First-principles data

Pt2B (Pnnm)
functional: DFT-PBEsol
cell volume V: 77.22 Å³
number of atoms in the cell: 6

SrIrF5 (C2/c)
functional: DFT-r2SCAN
cell volume V (28 atoms): 467.6 Å³